Within DFT-r2SCAN, Ba3OTe2 (P-3m1, No. 164) is found to have a volume of the unit cell (6 atoms) of 209.3 Å³.

Hf2Te3S3 (Pm, No. 6) was studied in r2SCAN+rVV10, where its cell volume equals 202.1 Å³ and its number of formula units Z equals 1.

Within PET-OMat-S (machine-learned potential), BaCoOSe (Cmcm, No. 63) is found to have a conventional cell volume of 347.7 Å³, a number of atoms in the cell of 16 and a volume per atom of 21.73 Å³.

Within AM05, Ru4NiPdAl4 (Amm2, No. 38) is found to have a cell volume V of 262.4 Å³, a number of atoms in the cell of 20 and a volume per atom of 13.12 Å³.

Within PET-OMAD-S (machine-learned potential), scheelite-type YVO4 is found to have a volume of the unit cell of 278.4 Å³, a number of formula units Z of 4 and a volume per atom of 11.60 Å³.

Sc2GaN3 (P-3m1, No. 164) was studied in PET-OMat-S+D3(BJ) (machine-learned potential), where its unit cell volume (Z = 1) equals 64.03 Å³ and its volume per atom equals 10.67 Å³.

CoAsS (Pmn21) was studied in r2SCAN+rVV10, where its unit cell volume (6 atoms) equals 87.30 Å³ and its volume per atom equals 14.55 Å³.

PbGe (F-43m, No. 216) was studied in DFT (LDA), where its volume of the unit cell (Z = 4) equals 242.9 Å³.

Mg3ZnO4 (Cmmm, No. 65) was studied in rigid-ion Morse (force field), where its unit cell volume equals 150.5 Å³ and its number of formula units Z equals 2.

Within DFT-PBEsol, tetragonal zircon BiVO4 (I4_1/amd, No. 141) is found to have a unit-cell volume of 342.0 Å³ and a number of formula units Z of 4.

Within DFT-PBE, B2 ScIr is found to have a volume of the unit cell of 33.66 Å³, a number of formula units Z of 1 and a volume per atom of 16.83 Å³.

Within DFT-r2SCAN, CuZn2S2I (P3m1, No. 156) is found to have a volume of the unit cell of 131.5 Å³ and a number of atoms in the cell of 6.

WCoRu2 (P4/mmm) was studied in DFT-r2SCAN, where its conventional cell volume (Z = 1) equals 53.16 Å³.

BaSr2Mg (P4mm) was studied in DFT-r2SCAN, where its cell volume (Z = 1) equals 197.6 Å³.

Within PET-MAD-S 1.6+D3(BJ) (machine-learned potential), AsSe2 (C2/m, No. 12) is found to have a unit cell volume (24 atoms) of 613.7 Å³ and a volume per atom of 25.57 Å³.

Within DFT-r2SCAN, Cu2O (Fd-3m) is found to have a volume of the conventional unit cell of 587.3 Å³, a number of atoms in the cell of 24 and a volume per atom of 24.47 Å³.

Within r2SCAN+D3(BJ)-ATM, Sc3GaAlN5 (Imm2, No. 44) is found to have a cell volume V (20 atoms) of 207.9 Å³.

Within DFT-PBEsol, YInN2 (Pm, No. 6) is found to have a conventional cell volume of 161.1 Å³ and a number of atoms in the cell of 12.

Ca5(PO4)3F (P63/m) was studied in revPBE, where its unit cell volume (42 atoms) equals 559.9 Å³.

NaClF (I4/mmm, No. 139) was studied in DFT-PBEsol, where its unit cell volume (Z = 4) equals 205.2 Å³.

RuFeTe2Se2 (P2/m, No. 10) was studied in PET-OMat-S (machine-learned potential), where its volume of the unit cell (Z = 1) equals 120.4 Å³.

Ba2PtAg3In4 (P-4m2) was studied in DFT-r2SCAN, where its conventional cell volume (10 atoms) equals 264.7 Å³ and its volume per atom equals 26.47 Å³.

LaPd2Sb2 (P4/nmm) was studied in DFT-PBEsol, where its conventional cell volume equals 222.8 Å³, its number of formula units Z equals 2 and its volume per atom equals 22.28 Å³.

MgCd2Zn2S5 (I-4m2, No. 119) was studied in DFT-r2SCAN, where its volume of the unit cell equals 448.0 Å³ and its number of formula units Z equals 2.